GGA-PBEsol predicts that Ba3SrTa2O9 [P-3m1] has a cell volume of 230.4 Å³ and a number of atoms in the cell of 15. PET-OMat-S (machine-learned potential) gives HgAsP [I2₁2₁2₁, orthorhombic] a unit cell volume of 308.3 Å³, a number of formula units Z of 4 and a volume per atom of 25.69 Å³. r²SCAN gives Sc₂ZnTe [Cmcm, orthorhombic] a unit cell volume of 360.6 Å³ and a number of formula units Z of 4. PET-OMAD-S+D3(BJ) (machine-learned potential) gives Ga₂IBr [C2/m, monoclinic] a volume of the conventional unit cell of 508.0 Å³ and a number of formula units Z of 4. rVV10 predicts that LaHAt₂ [P6₃/mmc, hexagonal] has a volume of the unit cell of 255.8 Å³ and a number of atoms in the cell of 8. SevenNet-0 (machine-learned potential) gives Au₈Mn₃Cu [C2/m, monoclinic] a unit cell volume of 398.8 Å³, a number of atoms in the cell of 24 and a volume per atom of 16.62 Å³. DFT-LDA predicts that wurtzite GaN has a unit-cell volume (4 atoms) of 46.03 Å³. r²SCAN predicts that Li₃SmS₃ [R3̄, rhombohedral] has a volume of the unit cell (hexagonal axes, 42 atoms) of 841.7 Å³. r²SCAN predicts that BaSrCa2As2O [I4mm] has a unit cell volume (14 atoms) of 362.8 Å³. r²SCAN predicts that MnRuIr [P4/mmm, tetragonal] has a volume of the unit cell of 163.4 Å³ and a number of formula units Z of 4. GGA-PBE gives GaAlN₂ [Cm, monoclinic] a unit cell volume of 179.4 Å³ and a number of formula units Z of 4. MACE-MPA-0 (machine-learned potential) predicts that Mg₂ZnSn₃O₆ [Fmm2, orthorhombic] has a cell volume of 821.2 Å³, a number of formula units Z of 4 and a volume per atom of 17.11 Å³. GGA-PBE gives ilmenite CdTiO₃ a conventional cell volume (hexagonal axes) of 365.3 Å³, a number of formula units Z of 6 and a volume per atom of 12.18 Å³. GGA-PBEsol predicts that GaAl₇As₈ [C2/m, monoclinic] has a volume of the conventional unit cell of 582.0 Å³ and a number of formula units Z of 2. HSE gives PdSiGe₂P₂ [P1, triclinic] a volume of the unit cell (12 atoms) of 215.7 Å³. HSE gives Ti4CO [P2/m] a volume of the conventional unit cell of 74.21 Å³ and a number of atoms in the cell of 6.